{"compound": "Cu2CoI4", "space_group": "I-42m", "method": "PBEsol", "lattice constant a [Å]": 5.915, "lattice constant c [Å]": 11.56, "density [g/cm³]": 5.695, "mean distance to the nearest neighbour [Å]": 2.539}
{"compound": "Zn11YSi", "space_group": "C2/m", "method": "r²SCAN", "width of hyperbolic range [eV]": 0.00, "mean interband ε2 from 800 to 2500 nm": 53}
{"compound": "Li2ZrY", "space_group": "Fm-3m", "method": "rev-vdW-DF2", "remark": "without LO-TO splitting", "highest zone-center phonon [cm-1]": 357}
{"compound": "LaNbP2O12S", "space_group": "Cc", "method": "r2SCAN shifted to the HSE06 gap", "refractive index at long wavelengths": 1.71, "electronic permittivity": 2.91, "refractive index at 589 nm": 1.74, "birefringence at long wavelengths": 0.032, "birefringence at 589 nm": 0.040, "Abbe number": 26}
{"compound": "ZnMgO2", "space_group": "R-3m", "system": "N substitutional on O", "method": "r2SCAN with HSE06 band edges", "transition level above valence band (+1/0) [eV]": 1.24, "transition level below conduction band (+1/0) [eV]": 3.23, "transition level above valence band (0/-1) [eV]": 1.89, "transition level below conduction band (0/-1) [eV]": 2.58}
{"compound": "Ir2Mg4GeSi", "space_group": "P-6m2", "method": "PBEsol + spin-orbit coupling", "electron phonon coupling lambda": 0.26, "three lowest branches share of lambda [%]": 32, "superconducting temperature [K]": 0.00, "superconducting temperature anisotropic [K]": 0.00, "Sommerfeld coefficient with phonon enhancement [mJ/(K² mol of formula units)]": 6.2, "states of both spins at Fermi level [per eV per atom]": 0.26}
{"compound": "Zn5AuNi2Mg2", "space_group": "P4/mbm", "method": "r²SCAN", "field gradient Vzz (Mg) [×10²¹ V/m²]": -2.46, "field gradient's asymmetry (Mg)": 0.20, "quadrupole coupling size (Mg) [MHz]": 11.8, "highest NQR line (Mg) [MHz]": 3.52, "field gradient's asymmetry (Ni)": 1}
{"compound": "Pt2PdRh", "space_group": "P4/mmm", "method": "r²SCAN", "Curie temperature [K]": 425, "mean field temperature [K]": 662, "Curie Weiss temperature [K]": 611, "magnon bandwidth [meV]": 880}
{"compound": "Sc6GeSe3S2", "space_group": "C2/m", "method": "r²SCAN", "reflectance (450 nm) [%]": 30, "reflectance (550 nm) [%]": 30, "reflectance (633 nm) [%]": 25, "reflectance (650 nm) [%]": 25}
{"compound": "Ti8IrPt7Ge8", "space_group": "Imm2", "method": "r²SCAN", "shear modulus [GPa]": 65, "Young's modulus [GPa]": 173}
{"compound": "CrB-type vanadium monoboride", "system": "wavelength: 633, thickness: 10", "method": "r²SCAN", "least plasma energy over polarisations [eV]": 3.49, "ratio of the second-greatest to the greatest of the three principal plasma energies": 0.99, "reflectance at 633 nm [%]": 54, "plasmonic quality −ε1/ε2 at 633 nm": 0.00, "lightness L*": 75, "redness a*": 5}
{"compound": "Zr3SSe2Te3", "space_group": "P3m1", "method": "r2SCAN+rVV10", "volume [Å³/atom]": 27.8}
{"compound": "Al4Ca3SrLi4N8", "space_group": "P1", "method": "DD-r2SCANH with spin-orbit coupling", "calculated band gap [eV]": 4.55}
{"compound": "CdCu2SiSe4", "space_group": "Pmn2_1", "system": "at 300 K", "method": "r²SCAN", "lattice thermal conductivity (a) [W/(m K)]": 3.1, "lattice thermal conductivity (b) [W/(m K)]": 2.2, "lattice thermal conductivity (c) [W/(m K)]": 3.2}
{"compound": "Ba3As2 (tribarium diarsenide)", "space_group": "P-3m1", "method": "r²SCAN", "formation energy [eV/atom]": -1.32}
{"compound": "AmCaRa2O6", "space_group": "P2_1/c", "method": "r²SCAN", "energy above hull [meV/atom]": 0.0, "cohesive energy [eV/atom]": 5.26, "density [g/cm³]": 8.31, "formation energy with spin-orbit coupling [eV/atom]": -2.916}